{"formula": "Sc2HfZnN", "sg": "No. 123", "xc": "r²SCAN", "volume of the conventional unit cell (Z = 1) [Å³]": 83.35}
{"formula": "Rb2BaCd2S4", "sg": "C2/m", "xc": "GGA-PBEsol", "unit-cell volume (Z = 2) [Å³]": 536.8}
{"formula": "Ta7MnFe8Sb8", "sg": "No. 216", "xc": "r²SCAN", "unit-cell volume [Å³]": 1654, "number of formula units Z": 4, "volume per atom [Å³]": 17.23}
{"formula": "Sc4SiON2", "sg": "No. 194", "xc": "r²SCAN", "unit cell volume (16 atoms) [Å³]": 208.6}
{"formula": "NaGeCl3", "sg": "No. 161", "xc": "r2SCAN+D3(BJ)-ATM", "cell volume V (hexagonal axes) [Å³]": 858.5, "number of formula units Z": 6}
{"formula": "geikielite (MgTiO3)", "sg": "R-3", "xc": "r2SCANh", "unit-cell volume (hexagonal axes, Z = 6) [Å³]": 304.5}
{"formula": "Al", "sg": "No. 63", "xc": "PET-OMAD-S (machine-learned potential)", "volume of the unit cell [Å³]": 69.18, "number of atoms in the cell": 4}
{"formula": "Hf3Ta2GaC2", "sg": "No. 8", "xc": "MACE-MPA-0 (machine-learned potential)", "volume of the unit cell [Å³]": 258.8, "number of atoms in the cell": 16}
{"formula": "TiO2", "sg": "No. 12", "xc": "B3LYP", "unit-cell volume (Z = 24) [Å³]": 1042}
{"formula": "RbCr2RuO8", "sg": "C2/m", "xc": "r²SCAN", "unit cell volume (Z = 2) [Å³]": 379.4}
{"formula": "La2YSb2", "sg": "No. 127", "xc": "GGA-PBEsol", "unit-cell volume [Å³]": 302.9, "number of atoms in the cell": 10}
{"formula": "NaBaAsO4", "sg": "No. 156", "xc": "HSE", "cell volume (Z = 2) [Å³]": 215.3, "volume per atom [Å³]": 15.38}
{"formula": "LaRuZnB2", "sg": "No. 119", "xc": "vdW-DF", "cell volume V [Å³]": 158.1, "number of atoms in the cell": 10}
{"formula": "Hf2N2Se", "sg": "P63/mmc", "xc": "r2SCAN+D3(BJ)-ATM", "unit cell volume (Z = 2) [Å³]": 148.2, "volume per atom [Å³]": 14.82}
{"formula": "SrCuNiP2", "sg": "No. 119", "xc": "HSE", "unit cell volume (Z = 2) [Å³]": 157.4}
{"formula": "GePb8C", "sg": "No. 44", "xc": "GGA-PBE", "volume of the unit cell [Å³]": 716.6, "number of formula units Z": 2, "volume per atom [Å³]": 35.83}
{"formula": "Ti4Ir3Zn", "sg": "Fmmm", "xc": "r²SCAN", "volume of the unit cell [Å³]": 476.8, "number of formula units Z": 4}
{"formula": "tetragonal SnO", "xc": "B3LYP", "remark": "it relaxed far from the starting structure", "unit cell volume [Å³]": 99.56, "number of formula units Z": 2, "volume per atom [Å³]": 24.89}
{"formula": "L10 CoPt", "sg": "P4/mmm", "xc": "SevenNet-l3i5 (machine-learned potential)", "cell volume (2 atoms) [Å³]": 27.14}
{"formula": "Ga3PAs2", "sg": "No. 44", "xc": "MACE-MPA-0 (machine-learned potential)", "unit-cell volume (12 atoms) [Å³]": 271.6}
{"formula": "CaCu2Al2", "sg": "No. 129", "xc": "AM05", "unit cell volume [Å³]": 175.8, "number of atoms in the cell": 10}
{"formula": "Na4Cu2Hg5S8", "sg": "C2/m", "xc": "r²SCAN", "volume of the unit cell [Å³]": 880.1, "number of formula units Z": 2}
{"formula": "AuSbTe", "sg": "P3m1", "xc": "r2SCAN+D4", "unit cell volume (3 atoms) [Å³]": 75.93}
{"formula": "Mo2Ir3Pt3", "sg": "No. 6", "xc": "OFR2", "cell volume V (8 atoms) [Å³]": 117.5}